Simulation summary

compound, space group, system, experiment, method, result
orthorhombic Nb3Ta2B6, No. 65, -, -, DFT (r2SCAN), closest B–B contact distance 1.81 Å; nearest-neighbour bond length d(Ta–B) 2.37 Å; nearest-neighbour bond length d(Nb–B) 2.40 Å
cubic AgPdMgGe, No. 216, -, -, DFT (r2SCAN), L* (CIELAB colour) 75; redness (a*) -2; b* -4; chroma in the CIE L*a*b* colour space 4
Eu3O(OH)4, P-3m1, -, -, r²SCAN+rVV10, average Bader volume per Eu atom 18.6 Å³; average Bader volume per O atom 17.5 Å³; average Bader volume per H atom 2.9 Å³
cubic Co24Mn5, No. 217, -, -, DFT (r2SCAN), Mn 3d electron count per atom (filled states) 5.7; DOS-weighted average of E − EF over occupied Mn 3d states -2.52 eV; Co 3d electron count per atom (filled states) 7.8; DOS-weighted average of E − EF over occupied Co 3d states -2.95 eV
monoclinic PtNi, No. 10, -, "PtNi (disordered, Fm-3m): saturation moment per atom 0.25 μB (disordered, vibrating sample magnetometer)", DFT (r2SCAN), μ_0M_s 0.52 T; spin polarization at the Fermi level -44 %
monoclinic Ga2La6N, No. 12, -, -, DFT (r2SCAN), La 5d partial density of states at the Fermi level per eV per La atom 0.64; La 4f partial density of states at the Fermi level per eV per La atom 0.080; Ga 4s partial density of states at the Fermi level per eV per Ga atom 0.006; Ga 4p partial density of states at the Fermi level per eV per Ga atom 0.19; N 2p partial density of states at the Fermi level per eV per N atom 0.13
cubic Au3Y3Sb4, No. 220, -, -, DFT (r2SCAN), phonon free energy Fph(50 K) 19 meV/atom; phonon free energy Fph(100 K) 13 meV/atom; phonon free energy Fph(200 K) -15 meV/atom; phonon free energy Fph(298 K) -54 meV/atom; phonon free energy Fph(600 K) -219 meV/atom; phonon free energy Fph(1000 K) -498 meV/atom
forsterite (Mg2SiO4), No. 62, temperature: 300, "thermal conductivity 3.3 W/(m K) (forsterite, ceramic)", DFT (r2SCAN), "r2SCAN Boltzmann-transport lattice thermal conductivity κl along the best-conducting direction at 300 K 13.83 W/m·K; directionally averaged lattice thermal conductivity κl at 300 K for a monoisotopic composition (Peierls–Boltzmann equation, r2SCAN) 10.98 W/m·K; τ_4ph⁻¹/τ_tot⁻¹ for heat-carrying modes (r2SCAN-BTE, T = 300 K) 4.0 %; mean free path above which phonons carry half of the heat at 300 K (Boltzmann transport, r²SCAN) 29.5 nm; lattice thermal conductivity along the a axis at 300 K from the Boltzmann transport equation with r2SCAN 6.49 W/m·K; lattice thermal conductivity along the b axis at 300 K (BTE, r2SCAN) 11.99 W/m·K"
trigonal Au2MgSrSi2, No. 164, -, -, DFT (r2SCAN), R at λ = 450 nm 41 %; R at λ = 550 nm 42 %; R at λ = 633 nm 48 %; R at λ = 650 nm 48 %
tetragonal PtCo2Ti, No. 123, -, -, DFT (r2SCAN), average Bader volume per Ti atom 8.8 Å³; average Bader volume per Co atom 11.9 Å³; average Bader volume per Pt atom 18.9 Å³
orthorhombic CuPtZrHf, No. 38, -, -, DFT (r2SCAN), width of the hyperbolic frequency range 0.00 eV; mean interband ε″ (800–2500 nm) 42
monoclinic Y5SiSe5, No. 12, -, -, r²SCAN+rVV10, Y 4d electron count per atom (filled states) 1.9; Si 3p electron count per atom (filled states) 3.3; DOS-weighted average of E − EF over occupied Si 3p states -1.94 eV; Se 4p electron count per atom (filled states) 4.7; DOS-weighted average of E − EF over occupied Se 4p states -4.02 eV